Computed values

* Ba2Au3Zn2 in Cmcm: r2SCAN energy above the ground-state hull 25 meV per atom, cohesive energy 3.08 eV atom⁻¹, DOS at the Fermi level 0.51 per eV per atom, unrenormalised electronic heat capacity coefficient 8.33 mJ/(mol K²), ρ_calc 9.22 g/cm^3, heat of formation with spin-orbit effects included -0.609 eV atom⁻¹
* Ti3C2N in P-3m1, double counting: fixed, bands: pbesol, kelvin: 600: PBEsol+DMFT at 600 K with a fixed double counting relative DMFT spectral weight of the magnetic ions at the poorer gap edge (taken as 0 for no gap or a gap set by a wide band) 0.00 %, electronic heat capacity coefficient by DMFT 3.42 mJ/(mol K²)
* Pd3In2 in P-3m1: PBEsol+DMFT Sommerfeld coefficient 4.530 mJ/(mol K²)
* Li6Tl3In in P21/m: r2SCAN energy above the ground-state hull 18 meV per atom, cohesive energy 2.09 eV atom⁻¹, DOS at the Fermi level 0.30 per eV per atom, unrenormalised electronic heat capacity coefficient 7.0 mJ/(mol K²), ρ_calc 6.59 g/cm^3, heat of formation with spin-orbit effects included -0.309 eV atom⁻¹